DFT results

zincblende Ge0.5Si0.5 (F-43m), Cu at the Si position by r²SCAN with HSE06 band edges (remark: further charges may be stable) => (0/-) level relative to the valence band maximum 0.38 eV, (0/-) level's depth below the conduction band minimum 0.71 eV, (-/2-) level relative to the valence band maximum 0.87 eV, (-/2-) level's depth below the conduction band minimum 0.23 eV
MnPd2Au5 intermetallic (Pbam) by r2SCAN => average volume per atom 16.6 A^3/atom